DFT results

Formula	Symmetry	Functional	Result
cubic Cu2ZnO4	Fd-3m, cubic	DFT-r2SCAN	volume of the conventional unit cell 565.0 Å³; number of atoms in the cell 56
hexagonal LaThRu6B4	P6/mmm, hexagonal	MACE-MPA-0 (machine-learned potential)	volume of the conventional unit cell 167.1 Å³; number of formula units Z 1
Mg2Sn3	R-3m	PET-OMat-S (machine-learned potential)	volume of the conventional unit cell (hexagonal axes, 15 atoms) 378.8 Å³
monoclinic Li3UTe4	P2/c, monoclinic	r²SCAN+rVV10	volume of the conventional unit cell (16 atoms) 434.1 Å³